Computed values

r²SCAN predicts that MnCoAl2 (I4/mmm) has a shear modulus of 84 GPa and a Young's modulus of 209 GPa.
r²SCAN gives CaPdAu6 (P4/mmm) a resistivity times mean free path along worst axis of 13.7 ×10⁻¹⁶ Ω m².
r2SCAN + spin-orbit coupling predicts that electron carriers in CdHg<sub>4</sub>TeSe<sub>4</sub> (#119) (remark: The undoped crystal's own electrons and holes change the coefficient by 10 μV/K or more up to 10¹⁸ per cm³ at 300 K, up to 10¹⁹ at 600 K and up to 10¹⁹ at 900 K, and the second set's often at heavier doping and lower temperature too. Those values hang on the gap, and on giving electrons and holes the same relaxation time. r2SCAN can close a real gap) has a Seebeck coefficient at 300 K (doping 1e+18 per cm³) of -82 μV/K, a Seebeck coefficient at 300 K (doping 1e+19 per cm³) of -74 μV/K and a Seebeck coefficient at 300 K (doping 1e+20 per cm³) of -22 μV/K.
SevenNet-l3i5 (machine-learned potential) predicts that ZnPb<sub>4</sub>S<sub>4</sub>Se (#160) has a lowest optical phonon at the zone centre (negative if imaginary) of -37.51 cm⁻¹.